Calculated properties

crystal & space group & method & states at the Fermi level [per eV per atom] \\
\hline
Sc4AuAl12 & Im-3m & DFT (r2SCAN) & 0.34 \\